Calculations on CaCu2ZnAl (No. 44) with r2SCAN meta-GGA yield a mean net atomic charge of Ca from Bader analysis of 1.39 e, a mean net atomic charge of Cu from Bader analysis of -0.82 e, a mean net atomic charge of Zn from Bader analysis of -0.82 e and a mean net atomic charge of Al from Bader analysis of 1.05 e.